DFT results

According to r2SCAN with HSE06 band edges, the O self-interstitial in Au2O3 in Fdd2 (equilibrated with the crystal's decomposition phases) has a defect formation energy E^f for a mid-gap Fermi level of 1.73 eV.
At the r2SCAN with HSE06 band edges level, a Ca vacancy in CaZr2TeO8 in Cmmm (growth conditions giving the lowest defect formation energy) (remark: further charges may be stable) shows a defect formation energy E^f for a mid-gap Fermi level of 2.60 eV.
At the r2SCAN with HSE06 band edges level, a Be atom occupying an Al lattice site in 4H-AlN (Wyckoff 2b, x = 1/3, y = 2/3, z = 0.25, at the chemical potential limit most favourable to the defect) (remark: further charges may be stable) shows a defect formation energy E^f for a mid-gap Fermi level of 1.21 eV.
At the r2SCAN+rVV10 with HSE06 band edges level, the Cd self-interstitial in HgCd2Te3 in Cmc2_1 (growth conditions giving the lowest defect formation energy) (remark: further charges may be stable) shows a defect formation energy E^f for a mid-gap Fermi level of 1.32 eV.
According to r2SCAN with HSE06 band edges, H at an interstitial site in M'-YTaO4 in P2/c (growth conditions giving the lowest defect formation energy) has a defect formation energy E^f for a mid-gap Fermi level of 0.84 eV.
According to r2SCAN+rVV10 with HSE06 band edges, a Cl atom occupying an O lattice site in CaB5O8(OH)·H2O in P2_1/c (4e position (0.47, 0.59, 0.74), grown under conditions most conducive to this defect) has a defect formation energy E^f for a mid-gap Fermi level of 2.46 eV.
At the r2SCAN+rVV10 with HSE06 band edges level, a S-on-In antisite in SrIn2S4 in Fddd (32h site at (0.09, 0, 0.95), under the most favorable growth conditions for the defect) shows a defect formation energy E^f for a mid-gap Fermi level of 1.56 eV.
According to r2SCAN+rVV10 with HSE06 band edges, interstitial H in MgHgSe2 in P-4m2 (in the growth that favours it most) has a defect formation energy E^f for a mid-gap Fermi level of 1.06 eV.
According to r2SCAN+rVV10 with HSE06 band edges, an As vacancy in CaAs in P-62m (4h (1/3, 2/3, z) site with z = 0.22, growth conditions minimizing the defect formation energy) has a defect formation energy E^f for a mid-gap Fermi level of 0.50 eV.
At the r2SCAN with HSE06 band edges level, a Fe atom occupying a Sn lattice site in Cu2HgSnSe3S in Cm (growth conditions giving the lowest defect formation energy) (remark: further charges may be stable) shows a defect formation energy E^f for a mid-gap Fermi level of 0.98 eV.
According to r2SCAN with HSE06 band edges, H at an interstitial site in lisiguangite (BiCuPtS3) (growth conditions giving the lowest defect formation energy) has a defect formation energy E^f for a mid-gap Fermi level of 1.18 eV.
At the r2SCAN with HSE06 band edges level, a N atom occupying a S lattice site in 15R-ZnS (3a (0, 0, 0.32), allowed μi giving the lowest defect ΔHf) (remark: further charges may be stable) shows a defect formation energy E^f for a mid-gap Fermi level of 1.46 eV.